Co2S in #63 (under 4 GPa) was studied in vdW-DF2, where its volume equals 14.4 Å³ per atom.
zinc silicate in #121 (temp. 300 K) was studied in r2SCAN meta-GGA, where its cubic forces at classical thermal displacements percent of harmonic equals 15, its four phonon percent of heat carrying phonons scattering equals 9 and its tunnelling percent of conductivity equals 1.
Within r2SCAN+rVV10, SnSe2 on HfSSe is found to have a binding energy of 13.29 meV/Å², a spacing of 3.493 Å and an interface dipole of -0.041 eV.
VCo5Pt6 in #71 was studied in r2SCAN meta-GGA, where its calculated band gap equals 0.00 eV.
Li2CaZrAs4 in #99 (biaxial ε_∥ = +1.5%, (110) plane) was studied in r2SCAN meta-GGA, where its calculated band gap equals 0.00 eV.
Nb5CuB3 in #63 was studied in r2SCAN meta-GGA, where its net moment equals 0.00 μB per atom.
the B1 NdTe (100)/orthorhombic AlTaO4 (001) interface was studied in r2SCAN+rVV10, where its shortest distance across equals 2.34 Å and its interface dipole equals -1.14 eV.
Within r2SCAN with HSE06 band edges, interstitial Ti in Mg6TiO8 in #225 is found to have a transition level above valence band (+4/+3) of 3.72 eV, a transition level below conduction band (+4/+3) of 1.75 eV, a transition level above valence band (+3/+2) of 4.03 eV and a transition level below conduction band (+3/+2) of 1.44 eV.
amorphous Al34Sn32In20Ga14 oxide was studied in r2SCAN+rVV10 (remark: a learned potential made the glass), where its density equals 5.42 g/cm³.
Within r2SCAN+rVV10, RbBeSbTe3 in #11 is found to have a field gradient Vzz (Rb) of -1.93 ×10²¹ V/m², a field gradient's asymmetry (Rb) of 0.77, a quadrupole coupling size (Rb) of 6.23 MHz, a highest NQR line (Rb) of 3.41 MHz, a field gradient Vzz (Be) of -0.102 ×10²¹ V/m² and a field gradient's asymmetry (Be) of 0.50.
Within r2SCAN+rVV10, C20H32Cl9In3P4 in #1 is found to have a bulk modulus of 10 GPa.
Sr2CdPBi in #11 was studied in r2SCAN meta-GGA, where its mean electron mass equals 0.08 electron masses.
Within r2SCAN meta-GGA, Gd2CoGe2(20-1) surface in #12 (outermost layer Gd, subsurface GdGe) is found to have an outer atoms move out from slab middle (Gd) of -0.11 Å.
W3SeS in Cmcm was studied in r2SCAN meta-GGA (remark: doubtful), where its density of states within about 0.2 eV of the Fermi level equals 0.663 states/eV per atom.
NiPt2Zn in #65 was studied in r2SCAN meta-GGA, where its nearest neighbours (Ni–Pt) equals 2.64 Å and its nearest neighbours (Pt–Zn) equals 2.64 Å.
Within HSE06 hybrid DFT, CuMnIO6 in #102 is found to have a calculated least direct gap of 2.00 eV and a calculated band gap with spin-orbit coupling of 1.74 eV.